Calculated properties

| crystal | symmetry | theory | result | lab value |
|---|---|---|---|---|
| monoclinic CdI$_2$O$_6$ | P2$_1$, no. 4 | r²SCAN, of the electrons alone, at long wavelengths | refr. index 1.928; Δn 0.204 | - |
| β-AgBiSe$_2$ | - | r²SCAN, of the electrons alone | refr. index 4.322; Δn 0.489 | - |
| orthorhombic HfO$_3$Sr | Pnma, no. 62 | r²SCAN, of the electrons alone, at long wavelengths | refr. index 2.020; Δn 0.009 | - |
| orthorhombic O$_7$Sr$_2$Ta$_2$ | Cmc2$_1$, no. 36 | r²SCAN, of the electrons alone, at long wavelengths | refr. index 2.030; Δn 0.082 | - |
| Sc2WO6 | P212121 | r²SCAN, of the electrons alone, at long wavelengths | refr. index 2.207; Δn 0.094 | - |
| cubic AgAlCs$_2$F$_6$ | Fm$\bar{3}$m, no. 225 | r²SCAN, of the electrons alone, at long wavelengths | refr. index 1.560; Δn 0.000 | - |
| Sr4SnW2O12 | R-3 | r²SCAN, of the electrons alone, at long wavelengths | refr. index 2.042; Δn 0.087 | - |
| ScSn2TaO6 | R3m | r²SCAN, of the electrons alone, at long wavelengths | refr. index 2.350; Δn 0.120 | - |
| Na5CuPoO2 | P4/mmm | r²SCAN, of the electrons alone, at long wavelengths | refr. index 1.980; Δn 0.036 | - |
| trigonal BF$_4$Li | P3$_1$21, no. 152 | r²SCAN, of the electrons alone, at long wavelengths | refr. index 1.297; Δn 0.003 | - |
| cubic FeSeZr | F$\bar{4}$3m, no. 216 | r²SCAN, of the electrons alone | refr. index 4.422; Δn 0.000 | - |
| K2HfF6 | C2/c | r²SCAN, of the electrons alone | refr. index 1.489; Δn 0.028 | refractive index = 1.449 (monoclinic, single crystal, least principal value) |
| rhombohedral Cs$_3$I$_9$Sb$_2$ | R3m, no. 160 | r²SCAN, of the electrons alone, at long wavelengths | refr. index 2.159; Δn 0.031 | - |
| rhombohedral AlF$_{12}$LiMg$_2$Na$_4$ | R3, no. 146 | r²SCAN, of the electrons alone, at long wavelengths | refr. index 1.375; Δn 0.001 | - |
| tetragonal Br$_2$Cs$_3$I$_4$La | P$\bar{4}$, no. 81 | r²SCAN, of the electrons alone, at long wavelengths | refr. index 1.769; Δn 0.026 | - |
| Y6TeO12 | R-3 | r²SCAN, of the electrons alone, at long wavelengths | refr. index 1.965; Δn 0.028 | - |
| NaSnP | P63mc | r²SCAN, of the electrons alone, at long wavelengths | refr. index 2.980; Δn 0.701 | - |
| hexagonal O$_2$SY$_2$ | P$\bar{3}$m1, no. 164 | r²SCAN, of the electrons alone, at long wavelengths | refr. index 2.173; Δn 0.011 | refractive index = 2.15 |
| Sr3O2(O2) | C2/m | r²SCAN, of the electrons alone, at long wavelengths | refr. index 1.847; Δn 0.078 | - |
| monoclinic Cs$_2$HfLi$_2$Te$_4$ | C2/m, no. 12 | r²SCAN, of the electrons alone | refr. index 2.536; Δn 0.566 | - |
| orthorhombic O$_8$UV$_2$ | Pban, no. 50 | r²SCAN, of the electrons alone, at long wavelengths | refr. index 2.542; Δn 0.387 | - |
| AlSb | - | r²SCAN, of the electrons alone | refr. index 3.195; Δn 0.000 | refractive index = 3.2 (optical region) |
| monoclinic BeFHO | Cc, no. 9 | r²SCAN, of the electrons alone, at long wavelengths | refr. index 1.439; Δn 0.016 | - |
| monoclinic Be$_2$F$_6$Zn | C2, no. 5 | r²SCAN, of the electrons alone | refr. index 1.372; Δn 0.006 | - |
| CaPb2Br6 | Immm | r²SCAN, of the electrons alone, at long wavelengths | refr. index 2.126; Δn 0.005 | - |
| KAuTe | Pmma | r²SCAN, of the electrons alone | refr. index 2.273 | - |
| orthorhombic AsO$_6$ScSr$_2$ | Cmc2$_1$, no. 36 | r²SCAN, of the electrons alone, at long wavelengths | refr. index 1.785; Δn 0.105 | - |
| orthorhombic KNbO$_3$ | Amm2, no. 38 | r²SCAN, of the electrons alone, at long wavelengths | refr. index 2.212; Δn 0.178 | refractive index = 2.33 (at 633 nm), size of the birefringence = 0.1323 (orthorhombic, single crystal, at 1064 nm) |
| rhombohedral F$_6$Mg$_2$NaRb | R3, no. 146 | r²SCAN, of the electrons alone, at long wavelengths | refr. index 1.419; Δn 0.001 | - |
| tetragonal GaGeNaO$_4$ | I$\bar{4}$, no. 82 | r²SCAN, of the electrons alone, at long wavelengths | refr. index 1.658; Δn 0.014 | - |
| Sr5NbN5 | Pbcm | HSE06, of the electrons alone, at long wavelengths | refr. index 2.275; Δn 0.034 | - |
| Na3PO4 | Pnma | r²SCAN, of the electrons alone, at long wavelengths | refr. index 1.516; Δn 0.006 | Na3PO4 (P-421c): refractive index = 1.508 (at 589 nm, greatest principal value) |